According to rev-vdW-DF2, hexagonal TlAs₄O₆Br in P6/mmm has a crystallographic density D_x of 5.08 g/cm³ and an energy relative to the most stable decomposition products of -2 meV/atom.